Within G0W0@r2SCAN, Ca3H3Cl (P4/nmm) (start: r²SCAN) is found to have a hot-electron lifetime at 2 eV (G0W0) of 3.3 fs, an electron inelastic mean free path λ at 2 eV in the G0W0 approximation of 0.7 nm, a hot-hole lifetime at 2 eV (G0W0) of 0.7 fs, a hole IMFP at 2 eV (G0W0) of 0.2 nm and an electron inelastic mean free path λ at 5 eV in the G0W0 approximation of 0.2 nm.

Within G0W0@r2SCAN, Y5Si2Bi2 (Cmce) is found to have a hot-electron lifetime at 2 eV (G0W0) of 4.5 fs, an electron inelastic mean free path λ at 2 eV in the G0W0 approximation of 1.3 nm, an electron inelastic mean free path λ at 5 eV in the G0W0 approximation of 0.3 nm, a hot-hole lifetime at 2 eV (G0W0) of 7.6 fs and a hole IMFP at 2 eV (G0W0) of 1.3 nm.

Within G0W0@r2SCAN, Pd3Tl2S2 (R-3m) is found to have a hot-electron lifetime at 2 eV (G0W0) of 7.2 fs, an electron inelastic mean free path λ at 2 eV in the G0W0 approximation of 5.4 nm, an electron inelastic mean free path λ at 5 eV in the G0W0 approximation of 1.11 nm, a hot-hole lifetime at 2 eV (G0W0) of 4.0 fs and a hole IMFP at 2 eV (G0W0) of 0.6 nm.